According to r²SCAN, TlCuHfSe3 (Cmcm) has a root-mean-square displacement of Tl along one axis at 0 K of 0.049 Å, a root-mean-square displacement of Cu along one axis at 0 K of 0.053 Å, a root-mean-square displacement of Hf along one axis at 0 K of 0.036 Å and a root-mean-square displacement of Se along one axis at 0 K of 0.042 Å. According to r²SCAN, Sc2ZrIr2 intermetallic (No. 164) has a Bader volume averaged over Sc sites of 11.7 Å³, a Bader volume averaged over Zr sites of 14.3 Å³ and a Bader volume averaged over Ir sites of 30.9 Å³. According to optB88-vdW, AuCu I (remark: without LO-TO splitting) has an ω_max(Γ) of 189 cm-1. According to r²SCAN, polar lithium osmate has an ab-plane hole mass of 1.2 m₀ and a hole eff. mass (c direction) of 0.99 m₀.